Calculated properties

Q: What does RPA@r2SCAN give for In3TlF4 [I4mm]?
A: The formation energy is -1.73 eV atom⁻¹.

Q: What does DFT-PBEsol give for AlTi3Na9As8 [C2]?
A: The formation energy is -0.52 eV atom⁻¹.

Task: estimate the optPBE-vdW result for CdBeMg4Te6 [Cm].
Answer: formation energy -0.75 eV atom⁻¹

Q: What does r2SCAN+rVV10 give for C6H10O3N2·H2O [P1]?
A: The formation energy is -0.50 eV atom⁻¹.